r2SCAN+rVV10 predicts that CsAlCl4 (Pnma) has a quadrupole coupling size (Al) of 1.18 MHz and a highest NQR line (Al) of 0.336 MHz. DFT-r2SCAN gives Cs2BaTa2O7 (I4/mmm) a quadrupole coupling size (Ba) of 7.14 MHz, a highest NQR line (Ba) of 3.57 MHz, a field gradient Vzz (Ta) of -20.8 ×10²¹ V/m², a field gradient's asymmetry (Ta) of 0.00, a quadrupole coupling size (Ta) of 1592 MHz and a highest NQR line (Ta) of 341 MHz. DFT-r2SCAN gives VRhPdCu (P4mm) a quadrupole coupling size (Cu) of 13.0 MHz and a highest NQR line (Cu) of 6.48 MHz. DFT-r2SCAN gives BaLaGa4 (Immm) a quadrupole coupling size (La) of 25.6 MHz, a highest NQR line (La) of 5.43 MHz, a field gradient Vzz (Ga) of 1.76 ×10²¹ V/m², a field gradient's asymmetry (Ga) of 0.77, a quadrupole coupling size (Ga) of 7.29 MHz and a highest NQR line (Ga) of 3.99 MHz. DFT-r2SCAN predicts that Zr3Mn2Ni (P4/mmm) has a quadrupole coupling size (Ni) of 8.88 MHz and a highest NQR line (Ni) of 4.44 MHz. r2SCAN+rVV10 predicts that K2GeOS2 (C2/m) has a quadrupole coupling size (O) of 5.78 MHz and a highest NQR line (O) of 1.57 MHz. r2SCAN+U+rVV10 predicts that Na2MnGeBr6 (R3) has a quadrupole coupling size (Ge) of 0.266 MHz and a highest NQR line (Ge) of 0.041 MHz. r2SCAN+U+rVV10 predicts that MnIBr (P21/c) has a quadrupole coupling size (I) of 29.5 MHz, a highest NQR line (I) of 8.06 MHz, a field gradient Vzz (Br) of -4.95 ×10²¹ V/m², a field gradient's asymmetry (Br) of 0.26, a quadrupole coupling size (Br) of 36.9 MHz and a highest NQR line (Br) of 18.7 MHz. DFT-r2SCAN predicts that ScNb2Ru3 (P4/mmm) has a quadrupole coupling size (Nb) of 6.17 MHz and a highest NQR line (Nb) of 1.03 MHz. DFT-r2SCAN predicts that KBaAmWO6 (F-43m) has a quadrupole coupling size (O) of 0.959 MHz and a highest NQR line (O) of 0.282 MHz. r2SCAN+U gives Ba2CaBi2CuF14 (C2/c) a quadrupole coupling size (Ca) of 2.58 MHz, a highest NQR line (Ca) of 0.546 MHz, a field gradient Vzz (Bi) of 14.0 ×10²¹ V/m², a field gradient's asymmetry (Bi) of 0.57, a quadrupole coupling size (Bi) of 143 MHz and a highest NQR line (Bi) of 23.1 MHz. DFT-r2SCAN gives ordered Mg7In0.5Al0.5 (P4/mmm) a quadrupole coupling size (Al) of 1.53 MHz and a highest NQR line (Al) of 0.458 MHz. r2SCAN+rVV10 predicts that C5H5N3OS (P2_1/c) has a quadrupole coupling size (S) of 45.1 MHz and a highest NQR line (S) of 24.2 MHz. DFT-r2SCAN gives Ba2AgRuO6 (Pmmn) a quadrupole coupling size (Ru) of 93.0 MHz and a highest NQR line (Ru) of 27.8 MHz. DFT-r2SCAN predicts that NbNi9Ge2 (P4/mmm) has a quadrupole coupling size (Ge) of 3.30 MHz and a highest NQR line (Ge) of 0.551 MHz. r2SCAN+rVV10 gives Sr2Pt2Sb (Immm) a quadrupole coupling size (Sb) of 268 MHz and a highest NQR line (Sb) of 79.9 MHz. DFT-r2SCAN predicts that Cu2In2Sn (C2/c) has a quadrupole coupling size (In) of 324 MHz, a highest NQR line (In) of 51.4 MHz, a field gradient Vzz (Sn) of 12.6 ×10²¹ V/m² and a field gradient's asymmetry (Sn) of 0.11. DFT-r2SCAN predicts that CaPd4B (Pnma) has a quadrupole coupling size (B) of 0.638 MHz and a highest NQR line (B) of 0.341 MHz. r2SCAN+rVV10 gives AgCd2GaSe4 (I-42m) a quadrupole coupling size (Ga) of 0.775 MHz, a highest NQR line (Ga) of 0.388 MHz, a field gradient Vzz (Se) of 13.5 ×10²¹ V/m² and a field gradient's asymmetry (Se) of 0.59. r2SCAN+rVV10 predicts that BiSF (P3m1) has a quadrupole coupling size (S) of 7.52 MHz, a highest NQR line (S) of 3.76 MHz, a field gradient Vzz (F) of -4.58 ×10²¹ V/m² and a field gradient's asymmetry (F) of 0.00. DFT-r2SCAN predicts that NbO (Pm-3m) has a quadrupole coupling size (O) of 0.999 MHz and a highest NQR line (O) of 0.300 MHz. DFT-r2SCAN predicts that Pd2GaAs (P2_1/c) has a quadrupole coupling size (As) of 55.8 MHz and a highest NQR line (As) of 28.0 MHz. DFT-r2SCAN gives BeGaF5 (C2/c) a quadrupole coupling size (Ga) of 4.27 MHz and a highest NQR line (Ga) of 2.30 MHz. r2SCAN+U predicts that Cu2NiF6 (C2/m) has a quadrupole coupling size (Ni) of 17.5 MHz and a highest NQR line (Ni) of 8.73 MHz.